Simulation summary

Compound, Space group, Method, Conventional cell volume [Å³], Number of formula units Z, Volume per atom [Å³]
Cu5O4Sc, No. 123, DFT (r2SCAN), 113.1, 1, 11.31